We ran a learned potential, harmonic, on a structure that the potential relaxed and DFT didn't on Rh3Te4 [#12] (element: Te) and found that its upper-to-lower edge frequency ratio of the lowest phonon band gap (machine-learning potential, 1 if no gap) is 1, its zero-point energy from a machine-learned potential is 29.6 meV per atom, its vibrational entropy at 298 K from a machine-learning potential is 241.5 J/(mol K), its MLIP-predicted mean tellurium phonon frequency is 149 cm-1 and its one-dimensional root-mean-square displacement of tellurium at 298 K (MLIP) is 0.073 angstrom.
We ran PET-MAD, harmonic (on a structure that the potential relaxed and DFT didn't) on P2Tc [#58] and found that its upper-to-lower edge frequency ratio of the lowest phonon band gap (machine-learning potential, 1 if no gap) is 1.16, its zero-point energy from a machine-learned potential is 46.0 meV per atom, its vibrational entropy at 298 K from a machine-learning potential is 72.0 J/(mol K) and its constant-volume heat capacity C_V at 298 K (MLIP, harmonic approximation) is 65.7 J/(mol K).
We ran a learned potential, harmonic, on a structure that the potential relaxed and DFT didn't on Al4Au4Na [#97] (element: Na) and found that its upper-to-lower edge frequency ratio of the lowest phonon band gap (machine-learning potential, 1 if no gap) is 1.44, its zero-point energy from a machine-learned potential is 32.5 meV per atom, its vibrational entropy at 298 K from a machine-learning potential is 323.1 J/(mol K), its MLIP-predicted mean sodium phonon frequency is 89 cm-1 and its one-dimensional root-mean-square displacement of sodium at 298 K (MLIP) is 0.243 angstrom.
We ran PET-OMat, harmonic (on a structure that the potential relaxed and DFT didn't) on ThMnSbN [P4/nmm] (element: N) and found that its upper-to-lower edge frequency ratio of the lowest phonon band gap (machine-learning potential, 1 if no gap) is 1.33, its zero-point energy from a machine-learned potential is 37.7 meV per atom, its vibrational entropy at 298 K from a machine-learning potential is 126.8 J/(mol K), its constant-volume heat capacity C_V at 298 K (MLIP, harmonic approximation) is 90.0 J/(mol K), its MLIP-predicted mean nitrogen phonon frequency is 404 cm-1 and its one-dimensional root-mean-square displacement of nitrogen at 298 K (MLIP) is 0.078 angstrom.